First-principles data

formula; space group; functional; result
CaNbAl11; C2/m; r2SCAN; cell volume V (26 atoms) 461.0 Å³
strontium tin niobium oxide SrSnNb₂O₆; P4/mmm; PBEsol; conventional cell volume (Z = 1) 129.9 Å³